DFT-r2SCAN run on trigonal KLiHfF₆ (P3̄1c) finished: cohesive energy including spin-orbit coupling = 5.20 eV atom⁻¹